{"formula": "alpha′-Ga2S3", "sg": "Cc, monoclinic", "xc": "DFT (r2SCAN)", "Kurtz–Perry effective second-harmonic generation coefficient dKP [pm/V]": 8.90, "d_max for E(2ω) ∥ E(ω) [pm/V]": 18.8, "nonlinear optical Miller delta δM [pm/V]": 0.100}
{"formula": "AuInS2", "sg": "P21", "xc": "r²SCAN+rVV10", "me* [m₀]": 0.52}
{"formula": "CeUN2H", "sg": "P4/nmm", "xc": "DFT (r2SCAN)", "mean atomic volume [A^3/atom]": 14}
{"formula": "LiSr3TcO6", "sg": "R-3c, rhombohedral", "xc": "DFT (r2SCAN)", "me* [m₀]": 17.00}
{"formula": "ordered CuInS1.5Te0.5", "sg": "C2, monoclinic", "xc": "DFT (r2SCAN)", "remark": "without LO-TO splitting", "top zone-centre optical mode [cm⁻¹]": 302}
{"formula": "Cs2YbCl4", "sg": "I4/mmm", "xc": "DFT (LDA)", "wavenumber of the lowest-lying optical phonon at the Brillouin zone centre (negative if imaginary) [cm⁻¹]": 44.45}
{"formula": "TlSnS3", "sg": "P-1, triclinic", "xc": "r²SCAN+rVV10", "mean Bader charge on thallium atoms [e]": 0.66, "mean Bader charge on tin atoms [e]": 1.63, "mean Bader charge on sulfur atoms [e]": -0.76}
{"formula": "Sc3Cu4Ge4", "sg": "Immm", "xc": "DFT (r2SCAN)", "mean imaginary part of the interband dielectric function from 800 to 2500 nm": 21}
{"formula": "Mn6Bi2P", "sg": "P-62m, hexagonal", "xc": "DFT (LDA)", "net spin moment [μB/atom]": 1.9}
{"formula": "ordered Mg0.75Zn0.25O", "sg": "Pm-3m, cubic", "case": "hydrogen at an interstitial site, under the most favorable growth conditions for the defect", "xc": "r²SCAN with HSE06 band edges", "charge-state +1 formation energy (EF at the VB maximum) [eV]": 0.08, "charge-state -1 formation energy (EF at the VB maximum) [eV]": 7.49}
{"formula": "NiPt", "sg": "P-1, triclinic", "xc": "DFT (r2SCAN)", "total DOS at the Fermi energy calculated with SOC [per eV per atom]": 0.95, "cohesive energy with SOC [eV/atom]": 4.94}
{"formula": "LaScFe2Ge2C", "sg": "Cm, monoclinic", "xc": "DFT (r2SCAN)", "incompressibility [GPa]": 96}
{"formula": "VMn5Al4", "sg": "P4/mmm", "xc": "DFT (r2SCAN)", "mean Bader charge on vanadium atoms [e]": 0.59, "mean Bader charge on manganese atoms [e]": -0.51, "mean Bader charge on aluminum atoms [e]": 0.49}
{"formula": "Fr2PbBr2Cl2", "sg": "I4/mmm", "xc": "r²SCAN+rVV10", "francium electric field gradient (Vzz) [×10²¹ V/m²]": -2.83, "electric field gradient asymmetry η at the francium nucleus": 0.00, "lead electric field gradient (Vzz) [×10²¹ V/m²]": -7.96, "electric field gradient asymmetry η at the lead nucleus": 0.00, "bromine electric field gradient (Vzz) [×10²¹ V/m²]": 9.35, "electric field gradient asymmetry η at the bromine nucleus": 0.00}
{"formula": "Eu3GaO6", "sg": "Cmc21", "xc": "r²SCAN and HSE06", "max. polar LO freq. [cm⁻¹]": 670}
{"formula": "BaCaV2O7", "sg": "Pnma", "xc": "r²SCAN shifted to the HSE06 gap", "absorption threshold for vertical transitions at α = 1 μm⁻¹ [eV]": 4.86, "calculated absorption onset relative to the band gap [eV]": 0.01, "absorption threshold for vertical transitions at α = 10 μm⁻¹ [eV]": 5.22, "α_dir(589 nm) [per μm]": 0.00, "ideal solar conversion efficiency of a 0.5 micron thick PV cell without phonon-assisted absorption [%]": 0.0}